Computed values

Formula, Symmetry, Functional, Cell volume V [Å³], Number of atoms in the cell, Volume per atom [Å³]
Au2SbO3, "P-1, #2", r2SCAN+rVV10, 965.5, 72, 13.41